With PET-OMAD-S (machine-learned potential), we obtain for V₄NbC₄ [I4/m] a lowest zone-centre optic mode frequency (negative when imaginary) of 170.2 1/cm.
Calculations on Na₂CdZrO₄ [I4̄] with MACE-MPA-0 (machine-learned potential) yield a lowest zone-centre optic mode frequency (negative when imaginary) of 111.1 1/cm.
Calculations on RbNa₂BiBr₆ [R3] with PBEsol yield a lowest zone-centre optic mode frequency (negative when imaginary) of 35.44 1/cm, a relative permittivity ε_r (electronic contribution, averaged over directions) of 3.428, a long-wavelength index of refraction (isotropic average) of 1.852 and a Δn (n_e − n_o) of -0.011.
With SevenNet-0 (machine-learned potential), we obtain for NbS₂ [P4₂/mnm] (2.5 GPa) a lowest zone-centre optic mode frequency (negative when imaginary) of -99.23 1/cm.
With r²SCAN, we obtain for GaAl6P6As [R3m] a lowest zone-centre optic mode frequency (negative when imaginary) of 49.83 1/cm.
Calculations on Zr₃NbSb₂As₂ [P6̄m2] with SevenNet-0 (machine-learned potential) yield a lowest zone-centre optic mode frequency (negative when imaginary) of 33.32 1/cm.
With PBEsol, we obtain for Hf₂C [P3̄1m] (constrained to the Ta₂C lattice) a lowest zone-centre optic mode frequency (negative when imaginary) of 62.53 1/cm.
Calculations on LaNi₂PO [Cmcm] with PBEsol yield a lowest zone-centre optic mode frequency (negative when imaginary) of 79.25 1/cm.
With PBEsol, we obtain for HfWTi₂C₄ [R3m] (constrained to the TaWTi₂C₄ lattice) a lowest zone-centre optic mode frequency (negative when imaginary) of 101.6 1/cm.
Calculations on C₁₀H₁₀Fe [P2₁/c] with HSE06+D3(BJ) yield a lowest zone-centre optic mode frequency (negative when imaginary) of 39.63 1/cm.
With r²SCAN, we obtain for Zn₄SSe₃ [Cm] a lowest zone-centre optic mode frequency (negative when imaginary) of 56.85 1/cm.
With PBEsol, we obtain for AgZn₂Ga [R3m] (+2.25% shear, axes [11̄00] and [112̄0]) a lowest zone-centre optic mode frequency (negative when imaginary) of 54.46 1/cm.
Calculations on Ta₂Pd [I4/mcm] with PET-OMat-S (machine-learned potential) yield a lowest zone-centre optic mode frequency (negative when imaginary) of 70.38 1/cm.
Calculations on TiPtSe3Te [P3m1] with HSE06+D3(BJ) yield a lowest zone-centre optic mode frequency (negative when imaginary) of 41.73 1/cm.
Calculations on CdGaAsTe [R3m] with PBEsol yield a lowest zone-centre optic mode frequency (negative when imaginary) of 35.50 1/cm.
With r²SCAN, we obtain for HfCo2Ga [Fm-3m] (-3% uniaxial strain along [111], other dimensions held) a lowest zone-centre optic mode frequency (negative when imaginary) of 196.2 1/cm.
Calculations on InS [P6₃/mmc] with r²SCAN+D3(BJ) yield a lowest zone-centre optic mode frequency (negative when imaginary) of 20.27 1/cm.
With HSE06+D3(BJ), we obtain for GeBiTe₃ [R3̄] (+3% uniaxial strain parallel to [11̄00]) a lowest zone-centre optic mode frequency (negative when imaginary) of 32.22 1/cm.
Calculations on Ba₄PbO₅ [I4] with r²SCAN yield a lowest zone-centre optic mode frequency (negative when imaginary) of -65.77 1/cm.
Calculations on Ca5VO6 [C2/m] (+2% uniaxial strain along [010], other dimensions held) with PBEsol (remark: not the ground state) yield a lowest zone-centre optic mode frequency (negative when imaginary) of 178.5 1/cm.
Calculations on ZnY₂O₄ [Cmcm] with PBEsol yield a lowest zone-centre optic mode frequency (negative when imaginary) of -97.75 1/cm, a relative permittivity ε_r (electronic contribution, averaged over directions) of 4.807 and a long-wavelength index of refraction (isotropic average) of 2.192.
Calculations on NaFe2Sb2 [I4/mmm] with PBEsol yield a lowest zone-centre optic mode frequency (negative when imaginary) of 79.75 1/cm.
With MACE-MPA-0 (machine-learned potential), we obtain for Ru₂PtNi [Cmmm] a lowest zone-centre optic mode frequency (negative when imaginary) of 57.85 1/cm.
With PET-OMat-S (machine-learned potential), we obtain for ScNiCuZn [F-43m] a lowest zone-centre optic mode frequency (negative when imaginary) of 106.6 1/cm.